Calculated properties

crystal  case  method  remark  result
amorphous SnO2  Ge on Sn's site  DFT-HSE06  this method failed its lab check; a learned potential made the glass; the carrier often lies away from the defect  SD of the (+1/0) level above E_V over sites 0.15 eV
amorphous O0.625Al0.25Hf0.125  Cl-on-O substitution (ClO)  DFT-HSE06  this method failed its lab check; a learned potential made the glass; the carrier often lies away from the defect  SD of the (+1/0) level above E_V over sites 0.27 eV; SD of the (0/-1) level above E_V over sites 0.40 eV; SD of the (+1/-1) level above E_V over sites 0.21 eV
amorphous Ga2O3  F on O's site  DFT-HSE06  this method failed its lab check; a learned potential made the glass; only 2 of 6 sites gave a value  SD of the (+1/0) level above E_V over sites 0.21 eV; SD of the (0/-1) level above E_V over sites 0.74 eV
amorphous In2O3  B on In's site  DFT-HSE06  this method failed its lab check; a learned potential made the glass; the carrier often lies away from the defect  SD of the (+1/0) level above E_V over sites 0.13 eV
amorphous O0.6667Ti0.3333  Co interstitial (Co_i)  DFT-HSE06  this method failed its lab check; a learned potential made the glass  SD of the (+3/+2) level above E_V over sites 0.10 eV; SD of the (+2/+1) level above E_V over sites 0.15 eV
amorphous Si0.4N0.4O0.2  C-on-Si substitution (CSi)  DFT-HSE06  this method failed its lab check in oxides; a learned potential made the glass; the carrier often lies away from the defect  SD of the (+1/0) level above E_V over sites 0.37 eV